Calculated properties

With r2SCAN with HSE06 band edges, we obtain for Bi-site Te in half-Heusler DyPdBi (in the growth regime where the defect forms most readily) a formation energy with Fermi level at valence band top (charge +1) of 0.53 eV and a formation energy with Fermi level at valence band top (charge 0) of 0.76 eV.
With r2SCAN+rVV10 with HSE06 band edges, we obtain for Cd-site In in Cu2CdGeTe2Se2 in C2, no. 5 (in the growth regime where the defect forms most readily) a formation energy with Fermi level in mid gap of 0.36 eV.
Calculations on GeTaF7 in P21, no. 4 with r2SCAN and r2SCAN+rVV10 (remark: signs depend on the cell's orientation) yield an electrons' part of the Pockels coefficient (r22) of 1.16 pm/V, an electrons' part of the Pockels coefficient (r32) of -0.27 pm/V, an electrons' part of the Pockels coefficient (r12) of 0.08 pm/V, an electrons' part of the Pockels coefficient (r63) of -0.04 pm/V, an electrons' part of the Pockels coefficient (r61) of 0.08 pm/V and an electrons' part of the Pockels coefficient (r52) of -0.04 pm/V.
With r2SCAN, we obtain for CsInSn2F8 in P-1, no. 2 an electron mass (at 20° from [1−10]) of 0.46 m_e, an electron mass (at 24° from [11−1]) of 0.82 m_e and an electron mass (at 6° from [111]) of 3.6 m_e.
Calculations on Hf2NbFe in P4/mmm, no. 123 with r2SCAN yield an elastic constant (C11) of 243 GPa, an elastic constant (C12) of 87.0 GPa, an elastic constant (C13) of 102 GPa, an elastic constant (C33) of 188 GPa, an elastic constant (C44) of 69.1 GPa and an elastic constant (C66) of 34.0 GPa.
With r2SCAN+U, we obtain for RbLi2FeO3 in Cmcm, no. 63 a net moment per magnetic atom with spins free to turn of 0.00 μB.
Calculations on Ba2TlPCl2 in P-6m2, no. 187 (-2.25% [1-100] uniaxial strain, lateral dimensions fixed) with MACE-MPA-0 (machine-learned potential) yield an energy relative to the unstrained cell of 2.312 meV/atom and a uniaxial stress, positive in tension of -0.918 GPa.
With r2SCAN, we obtain for BaRuInGa2 in P4/mmm a states at the Fermi level of 0.55 per eV per atom.
With r2SCAN, we obtain for AgInS2 in R-3m an energy of formation of -0.53 eV per atom.
Calculations on Li8Al(110) surface in I4/mmm, no. 139 with r2SCAN yield an adsorption energy of whole N2 in r2SCAN of -1.35 eV.
Calculations on Na2CuScF7 in Pnma, no. 62 with r2SCAN yield a vibrational free energy (50 K) of 48 meV/atom, a vibrational free energy (100 K) of 46 meV/atom, a vibrational free energy (200 K) of 33 meV/atom, a vibrational free energy (298 K) of 12 meV/atom, a vibrational free energy (600 K) of -95 meV/atom and a vibrational free energy (1000 K) of -293 meV/atom.
With r2SCAN+rVV10, we obtain for SrSbAs in Cmm2, no. 35 an energy of formation of -0.88 eV per atom.
Calculations on Hf5Al3C in P63/mcm, no. 193 with r2SCAN+rVV10 yield a density of 10.17 g/cm³, an energy above competing phases of 74 meV/atom, a cohesive energy of 6.35 eV/atom and a states at Fermi level of 0.67 per eV per atom.
With BEEF-vdW, we obtain for ordered Mg0.4Zn0.6O in Cm, no. 8 (remark: doubtful) a hole mass (harmonic mean over directions) of 0.785 m_e.
With r2SCAN, we obtain for SrIn6Sn in Cmmm a permittivity at 633 nm (ε1) of -30 and a permittivity at 633 nm (ε2) of 18.
With r2SCAN+rVV10, we obtain for Cs2Tl2Sb in C2/c, no. 15 an energy of formation of -0.36 eV per atom.